Calculated properties

Ta3NbSe8 [R-3m, no. 166] was studied in vdW-DF-cx, where its unit cell volume (hexagonal axes) equals 787.6 Å³ and its number of atoms in the cell equals 36.

Co2Pt2PdNi [P4mm] was studied in DFT-PBEsol, where its unit cell volume (6 atoms) equals 76.87 Å³.

Within DFT-r2SCAN, Ag2SiAs2 [I-42d, no. 122] is found to have a unit cell volume of 411.8 Å³, a number of formula units Z of 4 and a volume per atom of 20.59 Å³.

Within r2SCAN+rVV10, Ir3Ge7-type molybdenum antimonide is found to have a unit cell volume of 880.8 Å³, a number of formula units Z of 4 and a volume per atom of 22.02 Å³.

Within DFT-PBEsol, CaFeOSe [P21, no. 4] is found to have a unit cell volume (Z = 2) of 144.5 Å³ and a volume per atom of 18.06 Å³.

Within r2SCAN+D3(BJ), ScBr2Cl [P1] is found to have a unit cell volume (8 atoms) of 231.3 Å³ and a volume per atom of 28.91 Å³.

K2TaSbO6 [Fm-3m] was studied in DFT-r2SCAN, where its unit cell volume equals 502.8 Å³ and its number of formula units Z equals 4.

TbOsO4 [P21/c, no. 14] was studied in DFT-r2SCAN, where its unit cell volume equals 293.3 Å³ and its number of formula units Z equals 4.

Within DFT-r2SCAN, Ca6MgGa5 [Cmmm, no. 65] is found to have a unit cell volume (24 atoms) of 602.4 Å³.

Within DFT-PBEsol, SrInAlGe2 [P3m1, no. 156] is found to have a unit cell volume (5 atoms) of 122.1 Å³ and a volume per atom of 24.41 Å³.

Within DFT-r2SCAN, YHf2Al4 [I4/mmm] is found to have a unit cell volume (14 atoms) of 280.9 Å³.

Within DFT-r2SCAN, NiRhCuZn [F-43m] is found to have a unit cell volume (16 atoms) of 196.0 Å³ and a volume per atom of 12.25 Å³.